Simulation summary

TiSe in #187 | PW91 (remark: doubtful) | density of states within about 0.2 eV of the Fermi level: 0.243 states/eV per atom
InAl5 in #12 | SevenNet-l3i5 (machine-learned potential) (remark: without LO-TO splitting) | highest zone-center phonon frequency: 255 cm⁻¹
CsSbO2 in #15 | G0W0 with spin-orbit coupling | calculated band gap: 4.4 eV
LiSn2Sb2 in #166 | PBEsol with the coupling to phonons | Sommerfeld coefficient γ: 7.90 mJ/(mol K²)
ZnMoO4 in #13 | r2SCAN+D4 | static dielectric constant: 19 [expt.: ZnMoO4 (P-1): static permittivity = 8.67 (ceramic, microwave frequency)]
Pb2ScSbO6 in #146 | r2SCAN meta-GGA | electronic permittivity by r2SCAN: 5.33
BeGeN2 in #26 | r2SCAN meta-GGA | net magnetic moment: 0.0 μB per atom
PtO in P42/mmc | r2SCAN meta-GGA | formation energy: -0.4 eV per atom [expt.: formation enthalpy = -71.2 kJ/mol, or -0.369 eV/atom (298 K)]